Simulation summary

[PBEsol] orthorhombic Mg₃Y₆Cu₂Ni intermetallic (Cmmm), -1% biaxial strain in the (010) plane: lowest q = 0 optical phonon frequency ν_opt (minus sign if imaginary) = 62.39 cm-1
[r2SCAN, with independent particles] monoclinic AuO (gold oxide) (C2/c): imaginary part of the film's refractive index at 193 nm = 1.17, Re(ñ) of the film at 193 nm = 1.67
[HSE06] monoclinic Rb₂Y₂BiO₆ (rubidium yttrium bismuth oxide) (C2/m): theoretical smallest direct band-gap energy Eg,dir = 2.56 eV, theoretical band gap with SOC = 0.94 eV
[N12] tetragonal WPt₂Cu intermetallic (P4/mmm), W(Cu)× defect, 32-atom cell: near-Fermi-level density of states (DOS, window half-width ≈ 0.4 eV) = 0.558 states/eV per atom
[r2SCAN+rVV10] Cu2HgSnTe3.6S0.4 (I-42m), random alloy: cell volume per atom = 29 Å³ per atom
[PET-OMAD-S (machine-learned potential)] orthorhombic InGaPSb (Pmm2) (remark: without LO-TO splitting): ω_max(Γ) = 309 cm-1
[r²SCAN] langasite-type Ca₃Al₃NbSi₂O₁₄: O 2p orbital occupancy per atom = 5.2, O 2p-band center vs. VBM (occupied states) = -2.16 eV
[r2SCANh] trigonal LuAgTe₂ (lutetium silver telluride) (P3m1): static εr = 14
[r²SCAN] VO2F (P31): electron effective mass m* = 4.90 mₑ
[r²SCAN] ZrAgGa (P-62m): bulk resistivity times mean free path along the axis where the product is largest = 54.2 ×10⁻¹⁶ Ω m²
[PBEsol] BaSrLa2Ag8 (Immm): near-Fermi-level density of states (DOS, window half-width ≈ 0.4 eV) = 0.629 states/eV per atom, Hill shear modulus = 16.29 GPa, Hill-averaged Young's modulus = 43.83 GPa, Poisson's ratio from the Hill-averaged bulk and shear moduli = 0.345, polycrystalline longitudinal sound velocity = 3.048 km/s, polycrystalline transverse sound velocity = 1.482 km/s
[HSE06] FrK2As (Fm-3m): theoretical smallest direct band-gap energy Eg,dir = 1.29 eV, theoretical band gap with SOC = 1.17 eV, theoretical spin-orbit-corrected direct band-gap energy = 1.17 eV
[r²SCAN] La2Pd3AlSi4 (P-4m2): bulk resistivity times mean free path along the axis where the product is largest = 43.8 ×10⁻¹⁶ Ω m²
[r²SCAN] amorphous Si₃₀.₂Y₄.₉O₅₉N₅.₈ (remark: a learned potential made the glass): energy of formation = -2.808 eV per atom
[r²SCAN] orthorhombic BaPt₂Si (barium platinum silicide) (Pnma): ΔHf = -1.0 eV per atom
[r²SCAN] LaIr2As2 (P4/nmm): imaginary part of the interband dielectric function at 3 eV = 13, imaginary part of the interband dielectric function at 5 eV = 10
[r²SCAN] trigonal BaRhAsO₆ (P312): slope of Eg versus pressure = -0.5 meV/GPa, theoretical band gap volume deformation potential = 0.05 eV, theoretical aV (lowest direct gap) = -0.44 eV, volume dependence of the magnetic moment, ∂ln m/∂ln V = 0.04, inverse volume compressibility = 100 GPa
[r2SCAN+rVV10] Al3AsSe3 (Cm), at 600 K: median heat-carrier speed in the least thermally conductive direction = 1.6 km/s, τ_median of heat carriers along the axis of smallest κ = 20 ps
[r2SCAN+rVV10 shifted to the HSE06 gap] C24H24Cl2CuN8O10 (P-1): n∞ = 1.76, optical permittivity ε_opt = 3.11, refractive index at a wavelength of 589 nm = 1.81, long-wavelength Δn = 0.427, double refraction for 589 nm light = 0.496, Abbe no. = 20
[r²SCAN] orthorhombic Ba₂ZnP₂ (barium zinc phosphide) (Ibam): ρ_calc = 4.65 g/cm^3, formation energy with respect to competing phases = -53 meV per atom, cohesive energy Ec = 3.57 eV per atom
[HSE06] rhombohedral Co₂GaBiO₆ (cobalt gallium bismuth oxide) (R3) (remark: not the ground state): magnetic moment = 0.4 μB per atom
[r²SCAN] tetragonal Sr₂RuNbO₆ (strontium ruthenium niobium oxide) (I4/m): principal component of the electric field gradient at the strontium site = -2.49 ×10²¹ V/m², Sr-site field-gradient asymmetry parameter = 0.00, modulus of the strontium nuclear quadrupole coupling e²Qq/h = 18.4 MHz, highest-frequency Sr NQR line = 3.07 MHz, principal component of the electric field gradient at the ruthenium site = -5.04 ×10²¹ V/m², Ru-site field-gradient asymmetry parameter = 0.00
[HSE06] triclinic C₁₃H₁₂N₂O₅ (P1̄): theoretical electronic band gap = 2.3 eV
[r²SCAN] trigonal La₄ZrN₄ (lanthanum zirconium nitride) (P3̄m1), no spin: compression modulus = 84 GPa
[r2SCAN+rVV10] AgTaNbS4 (P3m1): DOS at EF = 0.36 per eV per atom
[r²SCAN] Ni3Te2 (R32): ΔHf = -0.2 eV per atom
[r2SCAN shifted to the HSE06 gap] SrO2 (Immm): energy at which direct absorption first reaches 1 per micrometre = 4.38 eV, theoretical energy difference ΔE (absorption onset minus band gap) = 0.17 eV, α_dir(589 nm) = 0.00 per μm, limiting efficiency of a 0.5-micrometre-thick solar cell based on the direct absorption spectrum = 0.0 %
[r²SCAN] alpha-AgCuPO₄, at 300 K: lattice thermal conductivity κL = 1.2 W/(m·K), κL (isotopically pure) = 1.2 W/(m·K), lattice thermal conductivity at a grain size of 100 nm = 1.1 W/(m·K), phononic thermal diffusivity = 0.46 mm²/s, heat capacity at constant volume (Cv) = 2.55 MJ/(m³ K), heat-capacity-weighted mean anharmonic linewidth relative to frequency (%) = 5.3
[r²SCAN] tetragonal Ta₅VIr₂ intermetallic (P4̄m2): partial DOS of Ta 5d states at EF per eV and Ta atom = 0.29, partial DOS of V 3d states at EF per eV and V atom = 0.75, partial DOS of Ir 5d states at EF per eV and Ir atom = 0.21
[HSE06] orthorhombic PdGe₃Te₄ (Imm2): theoretical band gap with SOC = 0.00 eV
[r2SCAN+U] rhombohedral SrLa₃Mn₃CrO₁₂ (R3): effective density of states at the valence band edge at 300 K = 5.9e+19 cm^-3, valence-band separation Ev1 − Ev2 within the VBM spin channel = 0.56 eV, energy separation between the spin-up and spin-down valence-band maxima = 0.80 eV
[r2SCAN + SOC] orthorhombic Zn₂VN₃ (zinc vanadium nitride) (Cmc2₁), free carriers (electrons): S (900 K, doping 1e+18 cm⁻³) = -625 μV/K, S (900 K, doping 1e+19 cm⁻³) = -428 μV/K, S (900 K, doping 1e+20 cm⁻³) = -238 μV/K, S (900 K, doping 1e+21 cm⁻³) = -97 μV/K